Computed values

EAM (force field) predicts that ZrTa2W (P4/mmm) has a lowest optical phonon at the zone centre (negative if imaginary) of 107.3 cm⁻¹.
r2SCAN meta-GGA gives the (100) face of SrIrPdGaSn (P4/nmm) (SrIrPdGaSn termination above SrIrPdGaSn) a tensile surface stress averaged over directions of 1.6 N/m.
r2SCAN with HSE06 band edges predicts that N substituting for O in NaPbB5O9 (P21/c) (4e position (0.43, 0.63, 0.73), grown under conditions most conducive to this defect) has a formation energy with Fermi level at valence band top (charge +3) of 0.87 eV, a formation energy with Fermi level at valence band top (charge +2) of 1.19 eV, a formation energy with Fermi level at valence band top (charge +1) of 2.01 eV, a formation energy with Fermi level at valence band top (charge 0) of 2.92 eV and a formation energy with Fermi level at valence band top (charge -1) of 4.56 eV.
HSE06 with spin–orbit coupling predicts that the Mg0.3125Zn0.6875Se/MgSe0.0625S0.9375 heterojunction, coherently strained to (110)-oriented ZnSe has an electron barrier from the first layer into the second of 0.488 eV, a hole barrier from the first layer into the second of 1.257 eV, a computed first layer's gap of 2.597 eV and a computed second layer's gap of 4.342 eV.